La$_{6}$Pd$_{2}$PtN in P2$_{1}$/c, No. 14 by r²SCAN -> electric field gradient (EFG) V$_{zz}$ at nitrogen nuclei 1.32 ×10²¹ V/m², nitrogen electric field gradient (EFG) asymmetry parameter 0.55, abs(C$_{Q}$) for N 0.652 MHz, highest nuclear quadrupole resonance frequency of nitrogen 0.578 MHz